Mo4TaC in P4/nmm / DFT-r2SCAN / unit cell volume (Z = 2) 171.0 Å³
AuZrMg in P-62m / DFT (LDA) / unit cell volume (Z = 3) 170.4 Å³